Simulation summary

Formula & Symmetry & Functional & Result \\
\hline
monoclinic BaWNF$_{5}$ & P2$_{1}$, no. 4 & HSE06 & unit-cell volume 270.7 Å³; number of atoms in the cell 16 \\
CaSrP2Te3Se3 & P1 & HSE06+D3 & unit cell volume 316.6 Å³; number of atoms in the cell 10 \\
SrMn7O12 & Im-3 & r2SCAN+U & volume of the conventional unit cell (40 atoms) 409.6 Å³ \\
hexagonal MgMoN$_{2}$ & P6$_{3}$/mmc, no. 194 & PET-MAD-S 1.6 (machine-learned potential) & unit-cell volume 76.98 Å³; number of atoms in the cell 8; volume per atom 9.622 Å³ \\